DFT (r2SCAN) run on δ-BiB₃O₆, excess electron self-trapped as a small polaron finished: trapping energy = 0.61 eV, level below conduction band = 1.79 eV, distortion energy = 1.18 eV, hopping barrier = 0.26 eV
HSE06+D3 run on trigonal Mg₂Al₂S₂Se₃ [P-3m1, trigonal], uniaxial [1-100] strain of -4.5%, laterally clamped finished: lowest optical phonon at the zone centre (negative if imaginary) = 34.73 cm⁻¹
DFT (r2SCAN) run on Ni4Ir3 [I4/mmm], (103) surface, ending in half a plane of Ir over Ir and Ni finished: surface energy = 2.56 J/m²
r2SCAN+rVV10 run on monoclinic Tl₂PrSmS₄ [P2/m, monoclinic] finished: electrons per atom (filled shells, Tl 6s) = 1.9, band centre from the valence band top (filled shells, Tl 6s) = -4.48 eV, electrons per atom (filled shells, Tl 6p) = 0.9, electrons per atom (filled shells, Pr 5d) = 1.8, electrons per atom (filled shells, Sm 5d) = 1.8, electrons per atom (filled shells, S 3p) = 4.7
r2SCAN+rVV10 run on monoclinic PbCd₂Br₆ [C2/m, monoclinic] finished: energy above hull = 26 meV/atom, cohesive energy = 2.65 eV/atom, density = 5.42 g/cm³, formation energy with spin-orbit coupling = -0.991 eV/atom
DFT (r2SCAN) run on monoclinic Ca₂RuGe₂ [C2/m, monoclinic] finished: interband ε2 (3 eV) = 10, interband ε2 (5 eV) = 6.2
DFT (r2SCAN) run on SrCaAu2 [P4/mmm] finished: interband ε2 (0.5 eV) = 22, interband ε2 (0.75 eV) = 7.8, interband ε2 (1 eV) = 4.6, interband ε2 (1.25 eV) = 4.2, interband ε2 (1.5 eV) = 3.9, interband ε2 (2 eV) = 3.5
DFT (r2SCAN) run on orthorhombic LaPdIn₂ [Cmcm, orthorhombic] finished: phonon-limited resistivity at 300 K along the best direction in r2SCAN, with any correction for spin-orbit coupling = 72.53 μΩ cm
DFT (r2SCAN) run on orthorhombic Mg₄ThS₆ [Cmcm, orthorhombic] finished: net magnetic moment = 0.00 μB per atom
r2SCAN-L run on MgZnO2 [R3m], at 4 GPa finished: volume = 11.5 Å³ per atom
DFT (r2SCAN) run on tetragonal Zr₂WRu₅B₂ [P4/mbm, tetragonal] finished: field gradient Vzz (Zr) = -2.98 ×10²¹ V/m², field gradient's asymmetry (Zr) = 0.31, quadrupole coupling size (Zr) = 12.7 MHz, highest NQR line (Zr) = 3.73 MHz, field gradient Vzz (W) = -1.62 ×10²¹ V/m², field gradient's asymmetry (W) = 0.00
DFT-PBEsol run on LiSc2Ni [P4/mmm] finished: volume = 18.3 Å³ per atom